wurtzite-derived Mg2SbN3 (space group Cmc21), N on Sb's site | r2SCAN with HSE06 band edges | ε(+1/0) − Ev: 1.07 eV | Ec − ε(+1/0): 1.64 eV | ε(0/-2) − Ev: 2.68 eV | Ec − ε(0/-2): 0.02 eV
La2Y2Ge2O (space group I4/mmm, #139) | r2SCAN | magnetic moment per atom: 0.21 μB per atom
K2NiP2 (space group Cmcm, #63) | r2SCAN shifted to the HSE06 gap | refractive index extrapolated to infinite wavelength: 2.59 | optical permittivity ε_opt: 6.70 | refractive index at 589 nm: 3.30 | zero-frequency electronic birefringence Δn(0): 0.405 | birefringence Δn at 589 nm: 1.260 | threshold energy for direct absorption of 1 per micrometer: 2.12 eV
Zr2CuGeSi3 (space group Cmcm, #63) | r2SCAN | resistivity–mean free path product along the worst axis: 51.6 ×10⁻¹⁶ Ω m²
BeAl15Hf7O36(AsO4) (space group P1, #1) | r2SCAN0 | calculated electronic band gap: 7.00 eV
Fe3Si4B (space group I4/mcm), double counting: fixed, bands: pbesol, kelvin: 600 | PBEsol+DMFT at 600 K with a fixed double counting | relative DMFT spectral weight of the magnetic ions at the poorer gap edge (taken as 0 for no gap or a gap set by a wide band): 0.00 %
In4SnTe5(001) slab (space group I4/mmm, #139), 15.5 Å slab | MACE-MPA-0 (machine-learned potential) | E_surf: 0.14 J/m²
CaCr2As2 (space group I4/mmm, #139) | r2SCAN | Fermi-level density of states: 0.48 per eV per atom
CaSc (space group P4/nmm, #129) | r2SCAN | spontaneous magnetization: 0.081 T | electron spin polarisation at εF: -52 %
Pd6Ge2P (space group P-62m, #189) | r2SCAN | interband contribution to ε2 at 0.5 eV: 28 | interband contribution to ε2 at 0.75 eV: 24 | interband contribution to ε2 at 1 eV: 22 | interband contribution to ε2 at 1.25 eV: 27 | interband contribution to ε2 at 1.5 eV: 28 | interband contribution to ε2 at 2 eV: 29
Mg4Be16Se17S3(100) slab (space group P-4m2, #115) | r2SCAN+rVV10 | E_surf: 0.70 J/m²
KU2Se6 (space group Immm, #71) | r2SCAN+rVV10 | calculated fundamental gap including spin–orbit effects: 0.00 eV
K2AgAuS2 (space group Pmmn, #59) | HSEsol+SOC | calculated electronic band gap: 0.55 eV
RhInGa2 (space group Cmcm) | r2SCAN | volume-normalized absorption cross section of a small nanosphere in water (400–700 nm): 11 μm²/μm³ | volume-normalized absorption cross section of a small nanosphere in water (700–1350 nm): 4.5 μm²/μm³
ScAsS (space group P4/nmm, #129) | LDA (remark: doubtful) | lowest zone-center optical phonon frequency (negative if imaginary): -109.5 cm^-1
PbCu2O4 (space group P4/mnc, #128) | r2SCAN+U | B0: 73 GPa